First-principles data

| compound | symmetry | functional | result |
|---|---|---|---|
| ordered PbSe0.5Te0.5 | R-3m, No. 166 | CHGNet 0.3.0 (machine-learned potential) | unit-cell volume (hexagonal axes) 392.6 Å³; number of atoms in the cell 12 |
| HoMnPS | Pnma | r²SCAN+rVV10 | unit cell volume (16 atoms) 346.1 Å³ |
| CoTi | Pm-3m | DFT-PBEsol | cell volume (Z = 1) 25.33 Å³ |
| Cu3Se2S | P-6m2, No. 187 | DFT (r2SCAN) | cell volume V (6 atoms) 111.9 Å³ |